Au$_3$V$_4$Ti$_2$C$_3$ (C2/c) was studied in DFT-r2SCAN, where its cell volume per atom equals 13 A^3/atom.
Within r2SCAN, with independent particles, Ni$_6$La$_6$P$_{17}$ (I$\bar{4}$3m) is found to have a film k at 248 nm of 2.26 and a n (film, λ = 248 nm) of 2.47.